Calculated properties

Within r²SCAN, GaO6ScTe [P-31c] is found to have a bulk modulus B of 178 GPa. θ-alumina (at a pressure of 1.5 GPa) was studied in GGA-PBEsol, where its lowest q = 0 optical phonon frequency ν_opt (minus sign if imaginary) equals 186.7 cm-1, its lattice thermal conductivity (κ_xx + κ_yy + κ_zz)/3 at 300 K equals 36.73 W m-1 K-1 and its directionally averaged lattice thermal conductivity at 300 K without isotope scattering equals 36.79 W m-1 K-1. Measurements on Al2O3 (phase not stated) at ambient pressure find a thermal conductivity of 30 W/(m K) (298 K, bulk). The point defect O_i in Li5O6Re [C2/m] was studied in r2SCAN with HSE06 band edges, where its transition level (4+/3+) above E_v equals 0.32 eV, its transition level (4+/3+) below E_c equals 3.28 eV, its triple donor level (3+/2+) above E_v equals 0.63 eV, its triple donor level (3+/2+) below E_c equals 2.97 eV, its double donor level (2+/+) above E_v equals 0.82 eV and its double donor level (2+/+) below E_c equals 2.78 eV. Within r2SCAN+rVV10 shifted to the HSE06 gap, AgBr5KPu [C2/c] is found to have an absorption threshold for vertical transitions at α = 1 μm⁻¹ of 3.25 eV, a calculated absorption onset energy minus bandgap of 0.05 eV, an absorption threshold for vertical transitions at α = 10 μm⁻¹ of 5.58 eV, an α_dir(589 nm) of 0.00 per μm and a limiting efficiency of a 0.5-micrometre-thick solar cell based on the direct absorption spectrum of 1.8 %. The point defect Nb_Sn in CdSe4SnZn [I-4] (on 1 of 5 sublattice sites) was studied in GGA-PBEsol (remark: doubtful: the moment doesn't fit the electron count, so bands are partly filled on this k-mesh), where its calculated largest E_g near the Fermi energy equals 1.069 eV and its calculated HOMO-LUMO energy gap ΔE_HL equals 0.000 eV. The Ti_Hf-Mg_Hf associate in polar orthorhombic hafnium oxide [Pca21] was studied in r²SCAN (remark: Mg_Hf–Ti_Hf(-4) may not be converged), where its transition level (3−/4−) above E_v equals 4.71 eV. Ga9Ni2Sc3 [Immm] was studied in r²SCAN, where its DOS(E_F) equals 0.34 per eV per atom. Within r2SCAN+rVV10, the (11-2) face of Bi4S9Sb2 [C2/c] is found to have a surface ionization energy of 5.30 eV. Within r2SCAN+U, CuCrW2O8 [C2/c] is found to have an elastic modulus c44 of 76.4 GPa, an elastic modulus c55 of 76.4 GPa, an elastic modulus c66 of 63.3 GPa, an elastic modulus c15 of 8.5 GPa, an elastic modulus c25 of 5.6 GPa and an elastic modulus c35 of 14.0 GPa. Within r²SCAN, the 121Sb Mössbauer spectrum of GeHf2Sb3 [P-4m2] is found to have a mean IS (vs. InSb) of 0.57 mm/s. Within r2SCAN+rVV10, Br2Cs3KO [Immm] is found to have an atomic volume of 38.2 Å3/atom. Within r²SCAN, Se in place of Ge or Si at the interface of Si0.5Ge0.5 on Si(110) (1.19×10¹⁴ per cm²) (remark: the alloy is an ordered stand-in) is found to have an energy at the Ge site in the second atomic layer of Si0.5Ge0.5 relative to the main interface site of 0.03 eV and a dopant energy on the Ge sublattice deep inside Si0.5Ge0.5, relative to the primary interface site of 0.00 eV.